Computed values

Task: estimate the DFT-PBEsol result for PNS (space group P32) (remark: without LO-TO splitting).
Answer: highest phonon wavenumber at q = 0 (without LO–TO splitting) 1175 1/cm

Task: estimate the HSE06+SOC result for the junction between AlxGa1−xN (x = 0.8125) and AlxGa1−xN (x = 0.375) (substrate: AlN(0001)) (remark: this method failed a lab check: barrier for holes).
Answer: valence band offset of Al0.8125Ga0.1875N with respect to Al0.375Ga0.625N -0.423 eV

Q: What does DFT-r2SCAN give for FeP6Si (space group C2/m)?
A: The reflectivity (450 nm) is 47 %, the reflectivity (550 nm) is 45 %, the reflectivity (633 nm) is 45 % and the reflectivity (650 nm) is 45 %.

Q: What does r²SCAN with HSE06 band edges give for a zinc atom occupying a zirconium lattice site (Zn_Zr) in zirconia (space group Pca21) (in the growth that favours it most) (remark: further charges may be stable)?
A: The formation energy E_f of the defect with charge 0 for a Fermi level at the top of the valence band is 3.48 eV and the formation energy E_f of the defect with charge -2 for a Fermi level at the top of the valence band is 6.07 eV.

Task: estimate the optB86b-vdW+SOC result for AuIr4Lu (space group F-43m).
Answer: DOS within ~0.2 eV of EF 1.065 states/eV per atom

Q: What does DFT-r2SCAN give for K5AlGe8 (space group R-3m)?
A: The effective mass of electrons is 0.45 mₑ.

Q: What does r²SCAN+U give for Cu2NiTeO6 (space group I212121)?
A: The energy above hull (E_hull) is 21 meV per atom, the D_calc is 6.24 g cm⁻³ and the formation energy with SOC is -1.041 eV atom⁻¹.

Q: What does DFT-r2SCAN give for Hf2N3Sc2 (space group C2/m)?
A: The shear modulus G is 131 GPa, the E is 320 GPa, the Poisson's coefficient ν is 0.22, the D_calc is 8.77 g cm⁻³, the bulk modulus is 189 GPa and the universal anisotropy is 0.17.

Task: estimate the DFT-r2SCAN result for Pd8Al2S (space group C2/m).
Answer: width of the hyperbolic frequency range 0.00 eV and average interband contribution to Im(ε) in the 800–2500 nm range 34

Q: What does r²SCAN+rVV10 give for C12H26Cl4N2O2Pt (space group P-1)?
A: The avg. Bader vol. (N) is 12.8 Å³, the avg. Bader vol. (H) is 6.6 Å³, the avg. Bader vol. (Pt) is 13.7 Å³, the avg. Bader vol. (C) is 8.6 Å³, the avg. Bader vol. (O) is 13.0 Å³ and the avg. Bader vol. (Cl) is 30.3 Å³.

Q: What does r²SCAN+rVV10 give for La2Sb2Sc (space group P4/mbm)?
A: The theoretical bandgap is 0.00 eV.

Task: estimate the DFT-r2SCAN result for LiO12Pu3Rb4 (space group Fmm2).
Answer: cell volume per atom 15.9 Å³ per atom